Computed values

compound; space group; theory; result
Pt2NiCu5; C2/m; EAM (force field); "unit cell volume 191.5 Å³; number of atoms in the cell 16"
Mg2TaN3; Cmce; GGA-PBEsol; "unit cell volume (48 atoms) 601.4 Å³; volume per atom 12.53 Å³"
scheelite-type BaWO₄; I4₁/a, no. 88; r²SCAN; unit cell volume (Z = 4) 404.0 Å³
ScInGa₂O₆; Cm, no. 8; revPBE; "unit cell volume 252.9 Å³; number of atoms in the cell 20; volume per atom 12.64 Å³"